Simulation summary

| compound | space group | system | method | average volume per atom [Å^3/atom] |
|---|---|---|---|---|
| Co2 Si2 Zr1 | I4/mmm | at 20 GPa | DFT-LDA | 12 |
| Mg1 Se1 Te1 Zn1 | R3m | - | r2SCAN+rVV10 | 27 |
| Br6 Mn1 Rb1 W1 | Pmma | - | r2SCAN+U+rVV10 | 35 |
| Ce1 Ge3 Ni5 | Cmcm | - | r2SCAN meta-GGA | 15 |
| Ag1 Fe2 Li1 O4 | P3̄m1 | - | r2SCAN+U | 11 |
| Ba4 Fe3 O7 | Imm2 | - | r2SCAN+U | 16 |
| Laves phase Mg₂Cu₃Si | - | - | DFT (PBE) | 14 |
| B1 In3 Sb4 | P4̄3m | - | PET-OMAD-S (machine-learned potential) | 30 |